DFT results

η2-AlCu was studied in EAM (force field), where its volume of the conventional unit cell (20 atoms) equals 268.8 Å³ and its volume per atom equals 13.44 Å³. Cu2 In1 O4 Sc1 (P312) was studied in MACE-MPA-0+D3(BJ) (machine-learned potential), where its volume of the conventional unit cell (24 atoms) equals 323.4 Å³. Ag2 Au1 Sb1 (P3m1) was studied in DFT-LDA, where its volume of the conventional unit cell (Z = 1) equals 74.96 Å³. Ni8Zr5Ti3 (I4/mmm) was studied in DFT (PBEsol), where its volume of the conventional unit cell (32 atoms) equals 475.2 Å³ and its volume per atom equals 14.85 Å³.